First-principles data

Q: What does r²SCAN give for the 99Ru Mössbauer spectrum of MgRuIrSb (F-43m)?
A: The Ru Mössbauer isomer shift with respect to ruthenium metal is -0.79 mm/s and the eQV_zz(Ru) is 0.00 mm/s.